Computed values

TASK predicts that spinel MgSc<sub>2</sub>Se<sub>4</sub> has a theoretical difference between the minimum direct gap and the fundamental gap with the TASK functional of 0.00 eV.
TASK gives brannerite-type O<sub>6</sub>V<sub>2</sub>Zn (C2/m, #12) a theoretical difference between the minimum direct gap and the fundamental gap with the TASK functional of 0.03 eV.
TASK gives Cu<sub>3</sub>PS<sub>2</sub>Se<sub>2</sub> (Pmn2<sub>1</sub>, #31) a theoretical difference between the minimum direct gap and the fundamental gap with the TASK functional of 0.05 eV.